Computed values

* ZrBeBC (P-3m1): r2SCAN unit cell volume 78.00 Å³, number of atoms in the cell 8, volume per atom 9.750 Å³
* AlInN$_2$ (Pmc2$_1$): vdW-DF3-opt2 volume of the unit cell 103.8 Å³, number of atoms in the cell 8
* KNaCaSn (F-43m): B1WC conventional cell volume (16 atoms) 481.9 Å³
* La$_2$CoNiO$_5$ (P-1): PBEsol (remark: doubtful) unit cell volume 217.3 Å³, number of atoms in the cell 18
* Ba$_4$CaSn$_5$O$_{15}$ (P4/mmm): rigid-ion Morse (force field) unit-cell volume 345.5 Å³, number of formula units Z 1
* Cs$_7$NbBi$_4$ (Pmn2$_1$): r2SCAN unit cell volume 1213 Å³, number of atoms in the cell 24
* KV$_4$O$_{10}$ (Cmcm): r2SCAN0 unit cell volume (60 atoms) 780.6 Å³, volume per atom 13.01 Å³
* MnAuAg (I4mm): PET-OMat-S (machine-learned potential) conventional cell volume 101.3 Å³, number of formula units Z 2
* Cs$_2$Cu$_2$Cd$_2$SeS$_3$ (Cm): PBEsol volume of the unit cell 533.0 Å³, number of formula units Z 2
* LiCuHgSiS$_4$ (I-4): r2SCAN volume of the conventional unit cell (Z = 2) 317.4 Å³
* nevskite (BiSe): PBE+D3(BJ) unit-cell volume 349.4 Å³, number of formula units Z 6
* LaBiAl2O6 (P42/mcm): MACE-MPA-0 (machine-learned potential) unit cell volume 223.5 Å³, number of atoms in the cell 20
* La3Al (Pm-3m): LDA volume of the unit cell (Z = 1) 117.3 Å³
* ZrSi$_4$C$_5$ (R3m): PBE conventional cell volume (hexagonal axes, 30 atoms) 349.2 Å³, volume per atom 11.64 Å³
* HfWN$_2$ (P-6m2): r2SCAN unit-cell volume 43.82 Å³, number of formula units Z 1, volume per atom 10.95 Å³
* Ru6CoAl (Pm-3): r2SCAN unit cell volume (Z = 1) 109.6 Å³
* Cs$_2$S (Fm-3m): GAM unit-cell volume 577.1 Å³, number of formula units Z 4, volume per atom 48.09 Å³
* AgCNO (Cmcm): optB86b-vdW unit-cell volume (16 atoms) 242.6 Å³
* Pd$_6$AgAl$_2$ (Fmmm): HSE12 volume of the conventional unit cell (36 atoms) 534.2 Å³
* Ca$_5$Ag (C2/m): r2SCAN conventional cell volume (12 atoms) 445.8 Å³
* HfPdCoSi$_2$ (I-4m2): r2SCAN unit cell volume 143.1 Å³, number of formula units Z 2
* Nb3GaC (Cmcm): r2SCAN cell volume V 297.4 Å³, number of atoms in the cell 20
* Sr$_2$Zn$_2$In (Cmmm): r2SCAN conventional cell volume (Z = 2) 281.0 Å³, volume per atom 28.10 Å³
* Y3Mg4Al2 (C2/m): r2SCAN unit-cell volume 438.6 Å³, number of atoms in the cell 18, volume per atom 24.37 Å³